Task: estimate the DFT-r2SCAN result for the (0 1 0) surface plane of Sc5As4Te (Immm, orthorhombic) (Sc5As4Te-terminated, with Sc5As4Te beneath).
Answer: WF 3.79 eV

Q: What does PET-OMat-S (machine-learned potential) give for NiPd2Te4 (C2/m, monoclinic)?
A: The compression modulus is 76 GPa.

Q: What does r2SCAN+rVV10 give for PdK2Cl4 (P4/mmm, tetragonal)?
A: The specific heat capacity at constant volume cV (T = 298 K) is 0.505 J g⁻¹ K⁻¹.

Task: estimate the DFT-r2SCAN result for In5NbTi4 (P4/mmm, tetragonal).
Answer: average Ti Bader charge 0.85 e, average Nb Bader charge 0.44 e and average In Bader charge -0.76 e

Task: estimate the DFT-r2SCAN result for TlK2RbBr4 (P2/m, monoclinic) (+1.2% biaxial strain parallel to (001)).
Answer: static εr 7.8

Task: estimate the DFT-r2SCAN result for the (211) surface of MnSb3 (Im-3).
Answer: WF 4.51 eV

Task: estimate the DFT-r2SCAN result for YBaK2Se3Br (P21/m, monoclinic).
Answer: ΔEf -2.07 eV per atom

Task: estimate the DFT-HSE06 result for the (110) surface of Fe4PtPd2Ni3 (P4mm) (5.5 Å film).
Answer: calculated band gap Eg 0.00 eV

Task: estimate the DFT-r2SCAN result for Cu2YLaO4 (P-3m1, trigonal).
Answer: C11 168 GPa, C12 70.9 GPa, C13 87.3 GPa, C33 241 GPa, C44 11.6 GPa and C14 -1.1 GPa

Q: What does DFT-r2SCAN give for Cu2MgSiSe4 (I-42m)?
A: The largest linear electro-optic coefficient is 1.66 pm/V, the largest EO figure of merit n³r is 32.5 pm/V and the largest n³r divided by the dielectric constant along the field is 3.53 pm/V.

Task: estimate the DFT-r2SCAN result for Nb2Eu4Na2K2O13 (C2/c, monoclinic).
Answer: ΔEf -2.84 eV per atom

Q: What does HSE06 + spin-orbit coupling give for holes in SnIn2Te4 (I-4, tetragonal)?
A: The Seebeck coefficient S at T = 600 K and doping concentration 1e+18 cm⁻³ is 642 μV/K, the Seebeck coefficient S at T = 600 K and doping concentration 1e+19 cm⁻³ is 465 μV/K, the Seebeck coefficient S at T = 600 K and doping concentration 1e+20 cm⁻³ is 271 μV/K and the Seebeck coefficient S at T = 600 K and doping concentration 1e+21 cm⁻³ is 99 μV/K.

Task: estimate the r2SCAN+D3(BJ) result for CuBaSF (P4/nmm, tetragonal).
Answer: CBM effective mass 0.49 m_0

Task: estimate the DFT-r2SCAN result for Bi4Ti3O12 (Pc).
Answer: phonon free energy at 50 K 58 meV atom⁻¹, phonon free energy at 100 K 56 meV atom⁻¹, phonon free energy at 200 K 44 meV atom⁻¹, phonon free energy at 298 K 23 meV atom⁻¹, phonon free energy at 600 K -76 meV atom⁻¹ and phonon free energy at 1000 K -265 meV atom⁻¹

Task: estimate the DFT-r2SCAN result for AlAg2TlF6 (R-3, rhombohedral).
Answer: V/N 14.7 Å³ per atom

Task: estimate the r2SCAN+U result for MoHf2O6 (P-1, triclinic).
Answer: principal component of the electric field gradient at the hafnium site 9.49 ×10²¹ V/m², (Vxx − Vyy)/Vzz at the Hf site 0.41, absolute value of eQV_zz/h at the hafnium nucleus 773 MHz, position of the highest-frequency peak in the hafnium NQR spectrum 163 MHz, principal component of the electric field gradient at the molybdenum site -8.07 ×10²¹ V/m² and (Vxx − Vyy)/Vzz at the Mo site 0.91

Q: What does DFT-r2SCAN give for BiCoSb (Pmn21, orthorhombic)?
A: The principal component of the electric field gradient at the cobalt site is -2.38 ×10²¹ V/m², the (Vxx − Vyy)/Vzz at the Co site is 0.60, the absolute value of eQV_zz/h at the cobalt nucleus is 24.2 MHz, the position of the highest-frequency peak in the cobalt NQR spectrum is 4.98 MHz, the principal component of the electric field gradient at the bismuth site is -44.2 ×10²¹ V/m² and the (Vxx − Vyy)/Vzz at the Bi site is 0.27.

Q: What does r2SCAN+rVV10 give for a cubic ZnGa2O4(100)/cubic CoAl2O4(100) stack?
A: The shortest film–substrate distance is 1.90 Å.

Q: What does r2SCAN+rVV10 give for CuInZrTe3 (Cmcm)?
A: The average Cu Bader charge is 0.13 e, the average In Bader charge is 0.62 e, the average Zr Bader charge is 1.74 e and the average Te Bader charge is -0.83 e.

Task: estimate the r2SCAN+rVV10 shifted to the HSE06 gap result for Rb2NaScAt6 (Fm-3m).
Answer: long-wavelength index of refraction 2.06, electronic part of the relative permittivity (εel) 4.23, index of refraction at 589 nm 2.19, V-number 9.1, direct-transition absorption onset at α = 1 × 10⁴ cm⁻¹ 3.04 eV and calculated onset energy in excess of the band gap Eg 0.13 eV

Q: What does r2SCAN+rVV10 give for the TiN(001)/LaOBr(001) interface (remark: this method failed a lab check: a work of adhesion's change between two substrates)?
A: The interfacial cleavage energy is 0.360 J m-2, the interfacial work of adhesion (bounded above by 2γ of the metal) is 0.363 J m-2 and the wetting angle is 143 deg.

Task: estimate the DFT-r2SCAN result for the (10-10) surface plane of PdMgY (P-62m, hexagonal) (Y-terminated, with Pd beneath).
Answer: isotropic surface stress f (tensile positive) 0.6 N/m

Task: estimate the DFT-r2SCAN result for Ru2CsAs2 (I4/mmm, tetragonal).
Answer: ΔEf -0.49 eV per atom

Q: What does r2SCAN+U give for Mn7BO12 (I41/acd, tetragonal)?
A: The V/N is 9.9 Å³ per atom.

Task: estimate the r2SCAN+rVV10 result for SnSe (Pnma, orthorhombic).
Answer: density ρ 5.86 g/cc, ΔE vs. competing phases 26 meV atom⁻¹ and atomization energy per atom 3.54 eV per atom
In the lab, SnSe (orthorhombic, Pnma) shows a density of 6.179 g/cm³ (300 K).

Task: estimate the r2SCAN + spin-orbit coupling result for CB electrons in InBiO3 (Pnma, orthorhombic).
Answer: (PF/τ)_max (300 K) 11 ×10¹⁰ W/(m K² s), (PF/τ)_max (600 K) 24 ×10¹⁰ W/(m K² s) and (PF/τ)_max (900 K) 31 ×10¹⁰ W/(m K² s)

Q: What does r2SCAN shifted to the HSE06 gap give for TaNpBaO6 (P-31c, trigonal)?
A: The long-wavelength index of refraction is 1.94, the electronic part of the relative permittivity (εel) is 3.77, the index of refraction at 589 nm is 1.99, the Δn (long-wavelength limit) is 0.193, the Δn at 589 nm is 0.233 and the V-number is 19.

Q: What does DFT-r2SCAN give for V2CaTeO8 (C2/m, monoclinic)?
A: The first-order pressure coefficient of the electronic gap is -37.2 meV/GPa, the calculated V(dE_g/dV) is 1.93 eV, the calculated rate of change of the minimum vertical gap with the natural logarithm of volume is 1.05 eV and the bulk modulus −V(∂P/∂V) is 51.8 GPa.

Q: What does r2SCAN + spin-orbit coupling give for Be2Sn2As3P (C2) (remark: The undoped crystal's own electrons and holes change the coefficient by 10 μV/K or more up to 10¹⁸ per cm³ at 900 K, and the second set's often at heavier doping and lower temperature too. Those values hang on the gap, and on giving electrons and holes the same relaxation time. r2SCAN usually makes a gap too narrow. HSE06 gives these bands a gap of 1.26 eV)?
A: The intrinsic Seebeck coefficient along the direction of highest electrical conductivity at 600 K is -60 μV/K, the intrinsic Seebeck coefficient along the direction of highest electrical conductivity at 900 K is -44 μV/K, the intrinsic S at T = 600 K along the principal axis with the second-largest σ is -146 μV/K, the intrinsic S at T = 900 K along the principal axis with the second-largest σ is -95 μV/K, the 600 K undoped thermopower along the axis of third-highest σ is 414 μV/K and the 900 K undoped thermopower along the axis of third-highest σ is 318 μV/K.

Task: estimate the SevenNet-l3i5 (machine-learned potential) result for Zn4MgSSe4 (I-4m2, tetragonal) (uniaxial strain ε = -2% along [001]).
Answer: total energy per atom referenced to zero strain 1.122 meV atom⁻¹ and σ_uniaxial (tensile > 0) -0.740 GPa

Q: What does HSE06+D3 give for ZrS2I2 (P-1, triclinic) (+1% biaxial strain parallel to (001))?
A: The distance from Zr to its farthest first-shell neighbor is 3.384 Å and the (001) out-of-plane strain is -0.545 %.

Task: estimate the r2SCAN+U result for CoLi5F8 (Cmmm, orthorhombic).
Answer: average Li Bader charge 0.92 e, average Co Bader charge 1.73 e and average F Bader charge -0.79 e